We ran HSE06 + spin-orbit coupling on In0.375Al0.625As0.25Sb0.75/Al0.9375Ga0.0625Sb on GaSb(110) and found that its conduction band offset of the second layer with respect to the first layer is 0.127 eV, its valence band offset of the first layer with respect to the second layer is 0.071 eV, its calculated band gap E_g of the first layer is 1.201 eV and its calculated band gap E_g of the second layer is 1.399 eV.
When the ZnxCd1−xS (x = 0.3125)/GaAs1−xSbx (x = 0.0625) heterojunction on GaAs(110) is calculated with HSE06 + spin-orbit coupling (remark: this method failed a lab check: barrier for electrons), the conduction band offset of the second layer with respect to the first layer is 0.354 eV.
We ran HSE06 + spin-orbit coupling on the CdS1−xSex (x = 0.6875)/HgxCd1−xSe (x = 0.6875) heterojunction on CdS0.125Se0.875(001) and found that its conduction band offset of the second layer with respect to the first layer is -0.870 eV, its valence band offset of the first layer with respect to the second layer is -0.477 eV, its calculated band gap E_g of the first layer is 1.525 eV and its calculated band gap E_g of the second layer is 0.177 eV.
When BiAl0.25Sc0.75O3/AgNbO3 on SrTiO3(001) is calculated with a dielectric-dependent hybrid + spin-orbit coupling (remark: this method failed a lab check: barrier for electrons), the conduction band offset of the second layer with respect to the first layer is -1.235 eV.
We ran HSE06 + spin-orbit coupling on the CdS1−xSex (x = 0.875)/CdxMg1−xSe (x = 0.8125) heterojunction on ZnTe(001) and found that its conduction band offset of the second layer with respect to the first layer is 0.207 eV, its valence band offset of the first layer with respect to the second layer is 0.089 eV, its calculated band gap E_g of the first layer is 1.444 eV and its calculated band gap E_g of the second layer is 1.740 eV.
We ran HSE06 + spin-orbit coupling on the Al0.0625Ga0.9375As0.1875Sb0.8125/InAs heterojunction on GaSb(001) and found that its conduction band offset of the second layer with respect to the first layer is -0.694 eV, its valence band offset of the first layer with respect to the second layer is 0.502 eV, its calculated band gap E_g of the first layer is 0.454 eV and its calculated band gap E_g of the second layer is 0.263 eV.
When the Si1−xGex (x = 0.3125)/Si1−xGex (x = 0.5625) heterojunction on Si(001) is calculated with HSE06 + spin-orbit coupling, the conduction band offset of the second layer with respect to the first layer is 0.096 eV, the valence band offset of the first layer with respect to the second layer is -0.258 eV, the calculated band gap E_g of the first layer is 0.896 eV and the calculated band gap E_g of the second layer is 0.733 eV.
When the In0.0625Al0.9375As0.25Sb0.75/In0.125Ga0.875As0.3125Sb0.6875 heterojunction on GaSb(110) is calculated with HSE06 + spin-orbit coupling, the conduction band offset of the second layer with respect to the first layer is -0.842 eV, the valence band offset of the first layer with respect to the second layer is -0.425 eV, the calculated band gap E_g of the first layer is 1.486 eV and the calculated band gap E_g of the second layer is 0.218 eV.
We ran HSE06 + spin-orbit coupling on the AlAs1−xPx (x = 0.125)/Ge heterojunction on GaAs(110) (remark: this method failed a lab check: barrier for electrons) and found that its conduction band offset of the second layer with respect to the first layer is 0.034 eV.
When Ba0.5Sr0.5ZrO3/Sr0.5Pb0.5ZrO3 on PbHfO3(001) is calculated with a dielectric-dependent hybrid + spin-orbit coupling (remark: this method failed a lab check: barrier for electrons), the conduction band offset of the second layer with respect to the first layer is 0.038 eV.
When GaAs/Al0.4375Ga0.5625P0.875Sb0.125 on GaAs(001) is calculated with HSE06 + spin-orbit coupling, the conduction band offset of the second layer with respect to the first layer is 0.016 eV, the valence band offset of the first layer with respect to the second layer is 0.275 eV, the calculated band gap E_g of the first layer is 1.304 eV and the calculated band gap E_g of the second layer is 1.595 eV.
When the In0.0625Al0.125Ga0.8125As/GaAs1−xPx (x = 0.1875) heterojunction on GaAs(001) is calculated with HSE06 + spin-orbit coupling, the conduction band offset of the second layer with respect to the first layer is 0.0785 eV, the valence band offset of the first layer with respect to the second layer is 0.0219 eV, the calculated band gap E_g of the first layer is 1.36 eV and the calculated band gap E_g of the second layer is 1.46 eV.